Calculated properties

When FeRh4Si2 in R-3m is calculated with DFT-HSE06, the density of states within about 0.2 eV of the Fermi level is 0.231 states/eV per atom, the spin polarisation near the Fermi level is -17.07 % and the largest spin moment on one atom is 3.570 μB.
When CrP in I41md is calculated with DFT-r2SCAN, the density of states within about 0.2 eV of the Fermi level is 0.883 states/eV per atom and the mean Fermi velocity is 2.481 10⁵ m/s.